DFT results

We ran r2SCAN on GdRh2S (Cmcm) and found that its cell volume V is 298.7 Å³, its number of formula units Z is 4 and its volume per atom is 18.67 Å³. When Hf2ZrS5Se (Cm) is calculated with BEEF-vdW, the conventional cell volume is 448.6 Å³ and the number of atoms in the cell is 18. We ran r2SCAN+rVV10 on magnesium hydroxide (Mg(OH)2) (Pna21) and found that its unit cell volume (Z = 4) is 151.6 Å³. When Ag4Zn5 (I4/mmm) is calculated with PET-OMat-S (machine-learned potential), the unit cell volume is 289.7 Å³ and the number of atoms in the cell is 18. We ran r2SCAN+U on Cr2SnO4 (R-3m) and found that its conventional cell volume (hexagonal axes) is 629.2 Å³ and its number of atoms in the cell is 42. We ran PBEsol on titanium nitride (TiN) (Immm) and found that its cell volume V is 37.21 Å³ and its number of atoms in the cell is 4. When CsAu2TaS4 (P2) is calculated with r2SCAN, the unit cell volume (8 atoms) is 249.0 Å³. We ran MACE-MPA-0 (machine-learned potential) on Ba2SnRuO6 (C2/m) and found that its volume of the unit cell is 291.3 Å³ and its number of atoms in the cell is 20.